Computed values

Within r2SCAN, hexagonal MgMn6P4 (P-6m2) is found to have a closest Mn–P contact distance of 2.31 Å and a closest Mg–P contact distance of 2.74 Å.